Calculated properties

Task: estimate the r2SCAN+rVV10 result for BiIn2Se4 [Imma].
Answer: phonon free energy at 50 K 18 meV atom⁻¹, phonon free energy at 100 K 10 meV atom⁻¹, phonon free energy at 200 K -21 meV atom⁻¹, phonon free energy at 298 K -63 meV atom⁻¹, phonon free energy at 600 K -237 meV atom⁻¹ and phonon free energy at 1000 K -528 meV atom⁻¹

Task: estimate the r2SCAN+rVV10 result for Mg2Al2Se4S [P-3m1].
Answer: phonon free energy at 50 K 38 meV atom⁻¹, phonon free energy at 100 K 35 meV atom⁻¹, phonon free energy at 200 K 18 meV atom⁻¹, phonon free energy at 298 K -8 meV atom⁻¹, phonon free energy at 600 K -131 meV atom⁻¹ and phonon free energy at 1000 K -353 meV atom⁻¹

Q: What does r2SCAN give for CsUO2(NO3)3 [R-3c, No. 167]?
A: The phonon free energy at 50 K is 92 meV atom⁻¹, the phonon free energy at 100 K is 88 meV atom⁻¹, the phonon free energy at 200 K is 72 meV atom⁻¹, the phonon free energy at 298 K is 49 meV atom⁻¹, the phonon free energy at 600 K is -52 meV atom⁻¹ and the phonon free energy at 1000 K is -236 meV atom⁻¹.

Q: What does r2SCAN give for thiospinel NiCo2S4?
A: The phonon free energy at 50 K is 49 meV atom⁻¹, the phonon free energy at 100 K is 48 meV atom⁻¹, the phonon free energy at 200 K is 38 meV atom⁻¹, the phonon free energy at 298 K is 19 meV atom⁻¹, the phonon free energy at 600 K is -79 meV atom⁻¹ and the phonon free energy at 1000 K is -266 meV atom⁻¹.

Task: estimate the r2SCAN result for Y2CSe [R-3m, No. 166].
Answer: phonon free energy at 50 K 39 meV atom⁻¹, phonon free energy at 100 K 37 meV atom⁻¹, phonon free energy at 200 K 22 meV atom⁻¹, phonon free energy at 298 K -3 meV atom⁻¹, phonon free energy at 600 K -122 meV atom⁻¹ and phonon free energy at 1000 K -337 meV atom⁻¹

Q: What does r2SCAN give for Sr4N2Se [Cmcm]?
A: The phonon free energy at 50 K is 31 meV atom⁻¹, the phonon free energy at 100 K is 27 meV atom⁻¹, the phonon free energy at 200 K is 6 meV atom⁻¹, the phonon free energy at 298 K is -25 meV atom⁻¹, the phonon free energy at 600 K is -163 meV atom⁻¹ and the phonon free energy at 1000 K is -405 meV atom⁻¹.

Q: What does r2SCAN+U give for Cs2VF6 [Cmcm, No. 63]?
A: The phonon free energy at 50 K is 42 meV atom⁻¹, the phonon free energy at 100 K is 37 meV atom⁻¹, the phonon free energy at 200 K is 17 meV atom⁻¹, the phonon free energy at 298 K is -13 meV atom⁻¹, the phonon free energy at 600 K is -144 meV atom⁻¹ and the phonon free energy at 1000 K is -375 meV atom⁻¹.

Task: estimate the r2SCAN+U result for V2SiO5 [Fddd, No. 70].
Answer: phonon free energy at 50 K 84 meV atom⁻¹, phonon free energy at 100 K 83 meV atom⁻¹, phonon free energy at 200 K 77 meV atom⁻¹, phonon free energy at 298 K 65 meV atom⁻¹, phonon free energy at 600 K -6 meV atom⁻¹ and phonon free energy at 1000 K -152 meV atom⁻¹

Task: estimate the r2SCAN+rVV10 result for MnTe2S6 [C2/m, No. 12].
Answer: phonon free energy at 50 K 35 meV atom⁻¹, phonon free energy at 100 K 31 meV atom⁻¹, phonon free energy at 200 K 14 meV atom⁻¹, phonon free energy at 298 K -14 meV atom⁻¹, phonon free energy at 600 K -142 meV atom⁻¹ and phonon free energy at 1000 K -371 meV atom⁻¹

Task: estimate the r2SCAN+rVV10 result for BaAu2SnSeS3 [P1, No. 1].
Answer: phonon free energy at 50 K 27 meV atom⁻¹, phonon free energy at 100 K 20 meV atom⁻¹, phonon free energy at 200 K -7 meV atom⁻¹, phonon free energy at 298 K -44 meV atom⁻¹, phonon free energy at 600 K -202 meV atom⁻¹ and phonon free energy at 1000 K -469 meV atom⁻¹

Task: estimate the r2SCAN+rVV10 result for Ga2GeTe [I-42d, No. 122].
Answer: phonon free energy at 50 K 28 meV atom⁻¹, phonon free energy at 100 K 22 meV atom⁻¹, phonon free energy at 200 K 0.0 meV atom⁻¹, phonon free energy at 298 K -33 meV atom⁻¹, phonon free energy at 600 K -178 meV atom⁻¹ and phonon free energy at 1000 K -431 meV atom⁻¹

Q: What does r2SCAN+U give for MnGaTaO6 [P42nm, No. 102]?
A: The phonon free energy at 50 K is 74 meV atom⁻¹, the phonon free energy at 100 K is 73 meV atom⁻¹, the phonon free energy at 200 K is 66 meV atom⁻¹, the phonon free energy at 298 K is 52 meV atom⁻¹, the phonon free energy at 600 K is -24 meV atom⁻¹ and the phonon free energy at 1000 K is -179 meV atom⁻¹.

Q: What does r2SCAN give for BaP3 [C2/m, No. 12]?
A: The phonon free energy at 50 K is 40 meV atom⁻¹, the phonon free energy at 100 K is 37 meV atom⁻¹, the phonon free energy at 200 K is 20 meV atom⁻¹, the phonon free energy at 298 K is -7 meV atom⁻¹, the phonon free energy at 600 K is -130 meV atom⁻¹ and the phonon free energy at 1000 K is -352 meV atom⁻¹.

Q: What does r2SCAN give for Cu4O3 [I41/amd]?
A: The phonon free energy at 50 K is 57 meV atom⁻¹, the phonon free energy at 100 K is 55 meV atom⁻¹, the phonon free energy at 200 K is 41 meV atom⁻¹, the phonon free energy at 298 K is 20 meV atom⁻¹, the phonon free energy at 600 K is -83 meV atom⁻¹ and the phonon free energy at 1000 K is -276 meV atom⁻¹.

Q: What does r2SCAN give for half-Heusler ZrRhBi?
A: The phonon free energy at 50 K is 27 meV atom⁻¹, the phonon free energy at 100 K is 22 meV atom⁻¹, the phonon free energy at 200 K is 1 meV atom⁻¹, the phonon free energy at 298 K is -31 meV atom⁻¹, the phonon free energy at 600 K is -173 meV atom⁻¹ and the phonon free energy at 1000 K is -422 meV atom⁻¹.

Task: estimate the r2SCAN result for ZnS2O7 [P-1, No. 2].
Answer: phonon free energy at 50 K 96 meV atom⁻¹, phonon free energy at 100 K 94 meV atom⁻¹, phonon free energy at 200 K 85 meV atom⁻¹, phonon free energy at 298 K 70 meV atom⁻¹, phonon free energy at 600 K -7 meV atom⁻¹ and phonon free energy at 1000 K -160 meV atom⁻¹